First-principles data

Formula, Space group, Case, Theory, Coherence fraction κC/(κP + κC) at 300 K from r2SCAN BTE calculations with one element's mass modified [%], r2SCAN BTE 4ph share of heat-carrying phonon scattering at T = 300 K with mass substitution on one element [%], "Mean free path above which phonons carry half of the heat at 300 K (Boltzmann transport equation, r²SCAN, altered mass for one element) [nm]", Lattice thermal conductivity along the a axis at 300 K from the Boltzmann transport equation in r2SCAN with the atomic mass of one element changed [W/(m·K)], "κL along b at 300 K (r2SCAN, phonon BTE, modified mass for one element) [W/(m·K)]", "Lattice thermal conductivity along the c axis at 300 K (BTE, r2SCAN, one element's mass modified) [W/(m·K)]"
Ho3ScO6, R-3, "temperature: 300, mass of: Sc, mass: 164.9", "Boltzmann equation in r2SCAN, with Sc's mass set to 164.9", 4.00, 3.0, 118.7, 12.62, 12.62, 11.57
Na2GeSi3P6, "C2, no. 5", "temperature: 300, mass of: Ge, mass: 28.1", "Boltzmann equation in r2SCAN, with Ge's mass set to 28.1", 36.85, 23.8, 3.6, 1.61, 1.49, 0.46
TlLaS2, "R-3m, no. 166", "temperature: 300, mass of: La, mass: 88.9", "Boltzmann equation in r2SCAN+rVV10, with La's mass set to 88.9", 4.48, 22.9, 7.8, 2.38, 2.38, 1.37
calcite-type GaBO3, R-3c, "temperature: 300, mass of: Ga, mass: 27.0", "Boltzmann equation in r2SCAN, with Ga's mass set to 27", 1.98, 4.0, 27.7, 27.85, 27.85, 28.49